DFT results

SrPdSb3 (I4mm) by PBEsol+DMFT → electronic specific heat coefficient 4.275 mJ/(mol K²)
Ni3AgSn2Sb (No. 8), +3% (100) biaxial strain by PBEsol+DMFT → electronic specific heat coefficient 8.659 mJ/(mol K²)
VMoS3Se (P3m1) by PBEsol+DMFT → electronic specific heat coefficient 14.394 mJ/(mol K²)
Ti6PtIn (Pm-3) by PBEsol+DMFT → electronic specific heat coefficient 28.824 mJ/(mol K²)
ZrNi2B2 (No. 139) by PBEsol+DMFT → electronic specific heat coefficient 7.400 mJ/(mol K²)
TiCoIrAl (No. 47) by PBEsol+DMFT → electronic specific heat coefficient 14.096 mJ/(mol K²)
TiMo2SiC4 (P3m1) by PBEsol+DMFT → electronic specific heat coefficient 4.648 mJ/(mol K²)
β-molybdenum digermanide (MoGe2) (No. 139), -3.6% strain applied along the [100] axis by PBEsol+DMFT → electronic specific heat coefficient 2.433 mJ/(mol K²)
CaRuNiGa2 (I-4m2) by PBEsol+DMFT → electronic specific heat coefficient 3.130 mJ/(mol K²)
CoNiAl5 (Cm) by PBEsol+DMFT → electronic specific heat coefficient 10.689 mJ/(mol K²)
WIr2Co (No. 40) by PBEsol+DMFT → electronic specific heat coefficient 10.144 mJ/(mol K²)
TiTlBr6 (No. 148), fixed TiInBr6 cell by PBEsol+DMFT → electronic specific heat coefficient 7.960 mJ/(mol K²)
Pt5NiZn4 (No. 123) by PBEsol+DMFT → electronic specific heat coefficient 18.66 mJ/(mol K²)
VMo4Si3 (No. 140) by PBEsol+DMFT → electronic specific heat coefficient 13.152 mJ/(mol K²)
V3CN2 (Amm2), on the lattice of Ta3CN2 by PBEsol+DMFT → electronic specific heat coefficient 6.330 mJ/(mol K²)
MnCo4Ni2 (No. 8) by PBEsol+DMFT → electronic specific heat coefficient 81.97 mJ/(mol K²)
V2BC (No. 38), fixed Ti2BC cell by PBEsol+DMFT → electronic specific heat coefficient 7.968 mJ/(mol K²)
Ti4CoAl3 (No. 8) by PBEsol+DMFT → electronic specific heat coefficient 22.256 mJ/(mol K²)
TiBi (No. 221) by PBEsol+DMFT → electronic specific heat coefficient 10.262 mJ/(mol K²)
Ti2V3Cu (R-3m) by PBEsol+DMFT → electronic specific heat coefficient 21.312 mJ/(mol K²)
YPdGa2 (Cmcm), (010) surface, 10.0 Å film by PBEsol+DMFT → electronic specific heat coefficient 5.204 mJ/(mol K²)
CaTa2NbO8 (No. 8) by PBEsol+DMFT → electronic specific heat coefficient 29.78 mJ/(mol K²)
TiWO4 (No. 12) by PBEsol+DMFT → electronic specific heat coefficient 6.504 mJ/(mol K²)
Ir4Pt4Cu5Ni (P1) by PBEsol+DMFT → electronic specific heat coefficient 40.01 mJ/(mol K²)
HfZrRu2P2 (P-4m2) by PBEsol+DMFT → electronic specific heat coefficient 16.098 mJ/(mol K²)
ScNiCu (110) surface (No. 107), 11.3 Å thick film by PBEsol+DMFT → electronic specific heat coefficient 6.111 mJ/(mol K²)
CoSn4 (No. 125), biaxially strained by +1% in the (001) plane, cell otherwise fixed by PBEsol+DMFT → electronic specific heat coefficient 5.625 mJ/(mol K²)
WNiIrCo (No. 40) by PBEsol+DMFT → electronic specific heat coefficient 10.292 mJ/(mol K²)
NbMo2O6 (No. 136), +1.5% (100) biaxial strain by PBEsol+DMFT → electronic specific heat coefficient 12.375 mJ/(mol K²)
VFeCoGa (P42/mmc) by PBEsol+DMFT → electronic specific heat coefficient 16.648 mJ/(mol K²)
Ti5MoMn6 (001) surface (No. 71), 6.2 Å thick film by PBEsol+DMFT → electronic specific heat coefficient 127.4 mJ/(mol K²)
Er2Ni2Sn (No. 71) by PBEsol+DMFT (remark: not the ground state) → electronic specific heat coefficient 8.130 mJ/(mol K²)